1. La4Ir2Cl in R-3m, (0001) surface: RPBE adsorption energy of whole N2 in RPBE -0.17 eV
2. orthorhombic Al8Co4La3Ca(010) in #63: RPBE adsorption energy of whole N2 in RPBE -0.72 eV